{"formula": "Cu2ZnSnS4 (CZTS)", "sg": "No. 31", "case": "tin antisite on the zinc site, at the allowed chemical potentials that minimize its formation energy", "xc": "r2SCAN with HSE06 band edges", "remark": "further charges may be stable", "formation energy (EF = Eg/2) [eV]": 1.19}
{"formula": "beta-gallium oxide", "case": "substitutional tantalum on the gallium site, 4i site at (0.34, 0, 0.19), under the growth conditions most favorable for the defect", "xc": "r2SCAN with HSE06 band edges", "remark": "further charges may be stable", "formation energy (EF = Eg/2) [eV]": -1.29}
{"formula": "stannite CuZn2GaS4", "case": "substitutional nitrogen on the sulfur site, at the allowed chemical potentials that minimize its formation energy", "xc": "r2SCAN with HSE06 band edges", "remark": "further charges may be stable", "formation energy (EF = Eg/2) [eV]": 1.81}
{"formula": "ZnAs2O4 (zinc metaarsenite)", "sg": "No. 14", "case": "oxygen self-interstitial, at the allowed chemical potentials that minimize its formation energy", "xc": "r2SCAN+rVV10 with HSE06 band edges", "remark": "further charges may be stable", "formation energy (EF = Eg/2) [eV]": 0.97}